First-principles data

formula & space group & case & functional & result \\
\hline
HfTiSi2S8 & I-4m2 & -0.75% uniaxial strain along [100] & r²SCAN & min. optical phonon freq. at Γ (imag. as negative) -51.43 cm-1; average high-frequency dielectric constant 9.608; directionally averaged long-wavelength refractive index 3.100 \\
MgMn3Te4 & P-4m2 & - & r2SCAN+rVV10 & largest spin magnetic moment in an atom-centered sphere 4.35 Bohr magnetons \\